First-principles data

When KCrSn2Br8 (P-1, #2) is calculated with r²SCAN+U+rVV10, the first-neighbor distance r(Cr–Br) is 2.50 Å, the first-neighbor distance r(Sn–Br) is 2.76 Å and the first-neighbor distance r(K–Br) is 3.25 Å.

We ran r²SCAN+rVV10 with HSE06 band edges on fluorine at the selenium position in Cu2CdGeTe2Se2 (Fmm2, #42) and found that its charge-state transition level (1+/1-) referenced to the VBM is 0.43 eV and its charge-state transition level (1+/1-) under the CBM is 0.18 eV.

We ran HSE06 hybrid DFT on AgH2Cl4 (P-1) and found that its computed minimum direct energy gap is 1.63 eV.

When C12H8MnN4S2 (C2/c, #15) is calculated with r²SCAN+rVV10, the CBM effective mass is 3.10 m_0.

When Ge on Ta's site in B-Ta2O5 (C2/c) is calculated with r²SCAN with HSE06 band edges, the charge-state transition level (1+/0) referenced to the VBM is 0.55 eV, the charge-state transition level (1+/0) under the CBM is 4.14 eV, the charge-state transition level (0/1-) referenced to the VBM is 1.04 eV and the charge-state transition level (0/1-) under the CBM is 3.65 eV.

When LaY2Ir2PtZn3 (Amm2, #38) is calculated with r2SCAN meta-GGA, the lanthanum electric field gradient (V_zz) is 3.96 ×10²¹ V/m², the magnitude of e²qQ/h at the La site is 19.7 MHz, the position of the highest-frequency peak in the lanthanum NQR spectrum is 4.11 MHz, the yttrium electric field gradient (V_zz) is 3.19 ×10²¹ V/m² and the asymmetry parameter η of the Y EFG tensor is 1.

We ran r2SCAN meta-GGA on TiNbVMo (F-43m, #216) (remark: metallic, and in good metals electrons carry most of the heat) and found that its bulk/shear modulus ratio is 2.84, its longitudinal acoustic velocity is 5.74 km/s, its S-wave velocity V_S is 2.81 km/s, its average sound speed v_avg is 3.16 km/s, its Θ_D is 371 K and its minimum lattice thermal conductivity is 0.99 W m⁻¹ K⁻¹.

When CaRuPd2Ga4 (R-3m, #166) is calculated with r2SCAN meta-GGA, the average interband dielectric loss factor ε″ over the 800–2500 nm band is 24.

We ran r²SCAN+rVV10 on P-4m2 CdZnTe2(100) [zincblende (110)] on I-42m Cu2HgGeS4(110) and found that its work of separation (WoS) is 0.74 J m⁻², its smallest cross-interface atomic separation is 2.47 Å and its interfacial dipole energy is -0.56 eV.

When Ga3AlAs4 (P3m1, #156) is calculated with r2SCAN meta-GGA, the volume is 22.8 A^3/atom.

When vanadium tetrafluoride (P21/c, #14) is calculated with r²SCAN+U+rVV10, the computed band gap energy E_g of the free-standing monolayer is 2.20 eV and the computed minimum vertical band gap of the free-standing layer is 2.23 eV.

We ran r²SCAN+rVV10 on Ca2AgGaTe4 (P21/m, #11) and found that its rigidity modulus is 17 GPa and its elastic modulus is 44 GPa.

When RaTe3 (P-421m) is calculated with r2SCAN meta-GGA, the CBM effective mass is 0.69 m_0.

We ran DFT (PBEsol) on the Ba2CaSeO6(110) surface (Fm-3m, #225) (11.5 Å film) and found that its computed E_g is 1.94 eV.

When LaGa2Al3 (C2/m, #12) is calculated with r2SCAN meta-GGA, the imaginary dielectric function ε_2 (interband only) at 3 eV is 19 and the imaginary dielectric function ε_2 (interband only) at 5 eV is 6.7.

When CsCu2Sc3Se6 (C2/m, #12) is calculated with r2SCAN meta-GGA, the effective mass of holes in the b direction is 0.24 m_0, the hole effective mass at 18 degrees from the crystallographic c direction is 0.80 m_0 and the hole effective mass at 18° from the normal to the bc plane is 2.0 m_0.

When GaCrS3 (Pnma) is calculated with r2SCAN meta-GGA, the gallium electric field gradient (V_zz) is -1.13 ×10²¹ V/m², the asymmetry parameter η of the Ga EFG tensor is 0.93, the magnitude of e²qQ/h at the Ga site is 4.66 MHz, the position of the highest-frequency peak in the gallium NQR spectrum is 2.64 MHz, the chromium electric field gradient (V_zz) is 1.02 ×10²¹ V/m² and the asymmetry parameter η of the Cr EFG tensor is 0.57.

When Hf4FeP (P4/mcc, #124) is calculated with r2SCAN meta-GGA, the J_s is 0.092 T and the spin polarisation P(E_F) is -8 %.

We ran r2SCAN meta-GGA on Li2CaPaF8 (I-4) and found that its distance to the convex hull is 0.0 meV per atom, its cohesive energy of the solid is 5.42 eV/atom, its density is 4.81 g cm⁻³ and its formation energy with SOC is -3.861 eV/atom.

We ran r²SCAN+rVV10 on Ba2PbTe3 (Immm, #71) and found that its per-atom electron population of the occupied Ba(5p) states is 6.0, its band center ε_5p − E_VBM of occupied Ba states is -12.46 eV, its per-atom electron population of the occupied Pb(6s) states is 2.0, its band center ε_6s − E_VBM of occupied Pb states is -7.08 eV, its per-atom electron population of the occupied Pb(6p) states is 1.7 and its per-atom electron population of the occupied Te(5s) states is 1.8.

We ran r2SCAN meta-GGA on Sr6CuRu2O12 (C2/m) and found that its vibrational free energy F_vib at T = 50 K is 53 meV per atom, its vibrational free energy F_vib at T = 100 K is 51 meV per atom, its vibrational free energy F_vib at T = 200 K is 38 meV per atom, its vibrational free energy F_vib at T = 298 K is 17 meV per atom, its vibrational free energy F_vib at T = 600 K is -86 meV per atom and its vibrational free energy F_vib at T = 1000 K is -279 meV per atom.

We ran r2SCAN meta-GGA on Mn2CrAl (P4/mmm) and found that its average interband dielectric loss factor ε″ over the 800–2500 nm band is 22.

When non-crystalline Ge0.42Te0.58 is calculated with r²SCAN+rVV10 (remark: a learned potential made the glass; this method failed its lab check; its conductivities tend to be low), the κ_AF at 100 K is 0.155 W m⁻¹ K⁻¹, the κ_AF at 150 K is 0.161 W m⁻¹ K⁻¹, the κ_AF at 200 K is 0.164 W m⁻¹ K⁻¹, the κ_AF at 250 K is 0.165 W m⁻¹ K⁻¹, the κ_AF at 400 K is 0.167 W m⁻¹ K⁻¹ and the κ_AF at 500 K is 0.167 W m⁻¹ K⁻¹.

We ran HSE06 hybrid DFT on Rb2SiAs2 (Ibam, #72) and found that its computed minimum direct energy gap is 2.06 eV.

When C18H32CuN2O16 (P-1, #2) is calculated with r²SCAN+rVV10, the m_e* (DOS) is 13 m_0, the effective conduction band density of states (300 K) is 1.1e+21 per cm³, the energy distance to the next-lowest conduction band with the same spin orientation is 0.68 eV, the exchange splitting between the conduction band minima of the two spin channels is 0.68 eV, the hole density-of-states effective mass is 15 m_0 and the effective density of states in the valence band at 300 K is 1.4e+21 per cm³.

When Mg3CdTe4 (P-43m, #215) is calculated with r²SCAN+rVV10, the Mg phonon band center is 228 cm^-1, the Cd phonon band center is 94 cm^-1 and the Te phonon band center is 97 cm^-1.

When CoSnGe (F-43m, #216) is calculated with r2SCAN meta-GGA, the rigidity modulus is 35 GPa and the elastic modulus is 97 GPa.

When Zn2Si2P3Sb (C2) (on the lattice of Zn2Si2P3As) is calculated with HSE06 hybrid DFT, the computed E_g is 1.39 eV.

When electron transport in antifluorite lithium telluride is calculated with HSE06 + spin-orbit coupling, the thermopower S with 1e+18 carriers/cm³ at 600 K is -547 μV/K, the thermopower S with 1e+19 carriers/cm³ at 600 K is -350 μV/K, the thermopower S with 1e+20 carriers/cm³ at 600 K is -166 μV/K and the thermopower S with 1e+21 carriers/cm³ at 600 K is -47 μV/K.

We ran r2SCAN meta-GGA on the (001) surface of MgHf (P4/nmm) (remark: on (001), nearest to Mg) and found that its r²SCAN barrier height ΔE‡ for dissociating adsorbed H2O is 0.33 eV and its r²SCAN transition state energy for dissociative chemisorption of H2O is -0.257 eV.

We ran r²SCAN+rVV10 on Cu3AsTe4 (I-42m, #121) and found that its rigidity modulus is 22.1 GPa and its elastic modulus is 59 GPa.

We ran r2SCAN meta-GGA on W2Ni3Si (P63/mmc) and found that its imaginary dielectric function ε_2 (interband only) at 3 eV is 18 and its imaginary dielectric function ε_2 (interband only) at 5 eV is 9.4.